Simulation summary

compound & symmetry & functional & abs(m_spin) on Ce (SOC) [μ_B] \\
\hline
orthorhombic Sn6PbCe2La & Cmmm, orthorhombic & DFT (r2SCAN) & 0.97 \\